Calculated properties

| compound | theory | conventional cell volume (2 atoms) [Å³] |
|---|---|---|
| B2 CaHg | RPBE | 58.30 |